First-principles data

HSEsol run on Rh-Ag compound Rh5Ag (Cmmm) finished: N(E) within ~0.2 eV of EF = 1.031 states/eV per atom
DFT-r2SCAN run on Y-Pt compound YPt (Pm-3m) finished: N(E) within ~0.2 eV of EF = 0.491 states/eV per atom, Fermi velocity averaged over the Fermi surface = 8.910 10⁵ m/s, Drude ħω_p (rms average over x, y and z) = 7.083 eV, direction-averaged ρλ = 8.873 10⁻¹⁶ Ω m²
DFT-HSE06 run on gadolinium manganese silicide GdMn2Si2 (I4/mmm), (100) surface, 3.9 Å film finished: N(E) within ~0.2 eV of EF = 0.452 states/eV per atom, degree of spin polarisation around EF = 33.15 %, maximum atom-resolved spin moment = 7.164 Bohr magnetons
r2SCAN+rVV10 run on zirconium vanadium nitride Zr2VN2 (C2/m), (110) surface, 8.2 Å film finished: N(E) within ~0.2 eV of EF = 0.597 states/eV per atom
DFT-PBEsol run on C3 Ge2 Mo1 (P3m1) finished: N(E) within ~0.2 eV of EF = 0.212 states/eV per atom, G_Hill = 107.8 GPa, Young's modulus (Voigt–Reuss–Hill average) = 273.3 GPa, c11 = 364.9 GPa, c12 = 120.6 GPa, c13 = 94.82 GPa
DFT-r2SCAN run on Be1 Cd1 H1 P1 (P3m1) finished: N(E) within ~0.2 eV of EF = 0.133 states/eV per atom
DFT-PBEsol run on magnesium lanthanum nitride MgLa3N (Pmmm) finished: N(E) within ~0.2 eV of EF = 1.104 states/eV per atom, G_Hill = 21.67 GPa, Young's modulus (Voigt–Reuss–Hill average) = 55.71 GPa, Poisson's ratio (Voigt–Reuss–Hill average) = 0.285, polycrystalline longitudinal sound velocity = 3.577 km/s, polycrystalline transverse sound velocity = 1.961 km/s
vdW-DF3-opt1 run on zirconium molybdenum germanide Zr2MoGe2 (P4/mbm), +2% biaxial strain in the (100) plane (remark: doubtful: the k-mesh, or the interpolation on it, may be too coarse) finished: N(E) within ~0.2 eV of EF = 0.336 states/eV per atom
DFT-PBEsol run on iron gallium germanide Fe5Ga2Ge (I4/mmm) finished: N(E) within ~0.2 eV of EF = 0.840 states/eV per atom, degree of spin polarisation around EF = 45.74 %, maximum atom-resolved spin moment = 2.219 Bohr magnetons
DFT-PBEsol run on Gd3Se2F4 (I4/mmm), on the lattice of Gd3S2F4 finished: N(E) within ~0.2 eV of EF = 2.367 states/eV per atom, degree of spin polarisation around EF = -98.00 %, maximum atom-resolved spin moment = 6.752 Bohr magnetons
DFT-r2SCAN run on Mn-Au compound MnAu5 (P-62m), +2.25% shear strain between [0001] and [1-100] finished: N(E) within ~0.2 eV of EF = 0.334 states/eV per atom, degree of spin polarisation around EF = -19.36 %, maximum atom-resolved spin moment = 4.431 Bohr magnetons, strain-induced change in total energy = 0.656 meV/atom, tangential stress = 0.570 GPa
r2SCAN+rVV10 run on CdLaZnIn2 (I4mm) finished: N(E) within ~0.2 eV of EF = 0.248 states/eV per atom